Computed values

Formula & Space group & Functional & Result \\
\hline
Rb$_6$RhF$_{12}$ & P$\bar{1}$ & r²SCAN shifted to the HSE06 gap & direct-transition absorption onset at α = 10 × 10⁴ cm⁻¹ 2.81 eV; linear absorption coefficient (direct transitions, 589 nm) 0.00 per μm \\
LiEu$_2$(CN$_2$)Br$_3$ & Fd$\bar{3}$m & r²SCAN shifted to the HSE06 gap & direct-transition absorption onset at α = 10 × 10⁴ cm⁻¹ 3.72 eV; linear absorption coefficient (direct transitions, 589 nm) 0.00 per μm; theoretical maximum power conversion efficiency of a 0.5 μm thick solar cell from direct absorption 3.0 % \\
Cs2PdI6 & I4/mmm & r²SCAN+rVV10 shifted to the HSE06 gap & direct-transition absorption onset at α = 10 × 10⁴ cm⁻¹ 1.53 eV; theoretical maximum power conversion efficiency of a 0.5 μm thick solar cell from direct absorption 21.2 % \\
Ba$_2$AlUO$_6$ & Fm$\bar{3}$m & r²SCAN+U shifted to the HSE06 gap & direct-transition absorption onset at α = 10 × 10⁴ cm⁻¹ 5.32 eV; linear absorption coefficient (direct transitions, 589 nm) 0.00 per μm; theoretical maximum power conversion efficiency of a 0.5 μm thick solar cell from direct absorption 0.0 % \\
Ag$_5$Cr$_2$F$_{12}$ & C2/m & r²SCAN+U shifted to the HSE06 gap & direct-transition absorption onset at α = 10 × 10⁴ cm⁻¹ 1.98 eV; theoretical maximum power conversion efficiency of a 0.5 μm thick solar cell from direct absorption 22.1 % \\
Cs2PdI2Cl4 & I4/mmm & r²SCAN+rVV10 shifted to the HSE06 gap & direct-transition absorption onset at α = 10 × 10⁴ cm⁻¹ 1.84 eV; theoretical maximum power conversion efficiency of a 0.5 μm thick solar cell from direct absorption 22.6 % \\
vacancy-ordered double perovskite rubidium hexachlorozirconate & Fm$\bar{3}$m & r²SCAN+rVV10 shifted to the HSE06 gap & direct-transition absorption onset at α = 10 × 10⁴ cm⁻¹ 5.14 eV; linear absorption coefficient (direct transitions, 589 nm) 0.00 per μm; theoretical maximum power conversion efficiency of a 0.5 μm thick solar cell from direct absorption 0.0 % \\
Li6MgH8 & Fm-3m & r²SCAN shifted to the HSE06 gap & direct-transition absorption onset at α = 10 × 10⁴ cm⁻¹ 4.83 eV; linear absorption coefficient (direct transitions, 589 nm) 0.00 per μm; theoretical maximum power conversion efficiency of a 0.5 μm thick solar cell from direct absorption 0.0 % \\
CsAuI$_2$Cl & I4/mmm & r²SCAN+rVV10 shifted to the HSE06 gap & direct-transition absorption onset at α = 10 × 10⁴ cm⁻¹ 0.89 eV; theoretical maximum power conversion efficiency of a 0.5 μm thick solar cell from direct absorption 25.7 % \\
BaAgW$_2$O$_8$ & P$\bar{1}$ & r²SCAN shifted to the HSE06 gap & direct-transition absorption onset at α = 10 × 10⁴ cm⁻¹ 1.91 eV; theoretical maximum power conversion efficiency of a 0.5 μm thick solar cell from direct absorption 17.2 % \\
UTiI$_6$ & C2/m & r²SCAN+U+rVV10 shifted to the HSE06 gap & direct-transition absorption onset at α = 10 × 10⁴ cm⁻¹ 1.80 eV; theoretical maximum power conversion efficiency of a 0.5 μm thick solar cell from direct absorption 26.9 % \\
Cs2LiMoF6 & Fm-3m & r²SCAN+U shifted to the HSE06 gap & direct-transition absorption onset at α = 10 × 10⁴ cm⁻¹ 7.54 eV; linear absorption coefficient (direct transitions, 589 nm) 0.00 per μm; theoretical maximum power conversion efficiency of a 0.5 μm thick solar cell from direct absorption 0.0 % \\
KTl$_2$CrF$_6$ & Fm$\bar{3}$m & r²SCAN+U shifted to the HSE06 gap & direct-transition absorption onset at α = 10 × 10⁴ cm⁻¹ 6.49 eV; linear absorption coefficient (direct transitions, 589 nm) 0.00 per μm; theoretical maximum power conversion efficiency of a 0.5 μm thick solar cell from direct absorption 0.0 % \\
calcium fluoride & Fm$\bar{3}$m & r²SCAN shifted to the HSE06 gap & direct-transition absorption onset at α = 10 × 10⁴ cm⁻¹ 10.21 eV; linear absorption coefficient (direct transitions, 589 nm) 0.00 per μm; theoretical maximum power conversion efficiency of a 0.5 μm thick solar cell from direct absorption 0.0 % \\
NaSrAlH6 & F-43m & r²SCAN shifted to the HSE06 gap & direct-transition absorption onset at α = 10 × 10⁴ cm⁻¹ 5.32 eV; linear absorption coefficient (direct transitions, 589 nm) 0.00 per μm; theoretical maximum power conversion efficiency of a 0.5 μm thick solar cell from direct absorption 0.0 % \\
Fr$_2$KYAt$_6$ & Fm$\bar{3}$m & r²SCAN+rVV10 shifted to the HSE06 gap & direct-transition absorption onset at α = 10 × 10⁴ cm⁻¹ 3.93 eV; linear absorption coefficient (direct transitions, 589 nm) 0.00 per μm; theoretical maximum power conversion efficiency of a 0.5 μm thick solar cell from direct absorption 0.4 % \\
antimony trioxide & Fd$\bar{3}$m & r²SCAN+rVV10 shifted to the HSE06 gap & direct-transition absorption onset at α = 10 × 10⁴ cm⁻¹ 4.51 eV; linear absorption coefficient (direct transitions, 589 nm) 0.00 per μm; theoretical maximum power conversion efficiency of a 0.5 μm thick solar cell from direct absorption 0.0 % \\
RbSr$_2$IrO$_5$ & Immm & r²SCAN shifted to the HSE06 gap & direct-transition absorption onset at α = 10 × 10⁴ cm⁻¹ 1.41 eV; theoretical maximum power conversion efficiency of a 0.5 μm thick solar cell from direct absorption 31.4 % \\
cesium astatide & Pm$\bar{3}$m & r²SCAN shifted to the HSE06 gap+SOC & direct-transition absorption onset at α = 10 × 10⁴ cm⁻¹ 3.98 eV; linear absorption coefficient (direct transitions, 589 nm) 0.00 per μm; theoretical maximum power conversion efficiency of a 0.5 μm thick solar cell from direct absorption 2.8 % \\
Cs2InAlCl6 & Fm-3m & r²SCAN+rVV10 shifted to the HSE06 gap & direct-transition absorption onset at α = 10 × 10⁴ cm⁻¹ 4.01 eV; linear absorption coefficient (direct transitions, 589 nm) 0.00 per μm; theoretical maximum power conversion efficiency of a 0.5 μm thick solar cell from direct absorption 0.0 % \\